{"formula": "InGeTe", "sg": "R-3m", "xc": "r²SCAN+rVV10", "In 5s partial density of states at the Fermi level per eV per In atom": 0.002, "In 5p partial density of states at the Fermi level per eV per In atom": 0.005, "Ge 4s partial density of states at the Fermi level per eV per Ge atom": 0.003, "Ge 4p partial density of states at the Fermi level per eV per Ge atom": 0.012, "Te 5s partial density of states at the Fermi level per eV per Te atom": 0.001, "Te 5p partial density of states at the Fermi level per eV per Te atom": 0.017}
{"formula": "BiInO4", "sg": "Cmmm", "xc": "r2SCAN", "Vzz(Bi) [×10²¹ V/m²]": 28.0, "η of the EFG at Bi": 0.79, "magnitude of the Bi quadrupole coupling constant [MHz]": 285, "maximum bismuth nuclear quadrupole resonance (NQR) frequency [MHz]": 45.1, "Vzz(In) [×10²¹ V/m²]": -6.04, "η of the EFG at In": 0.15}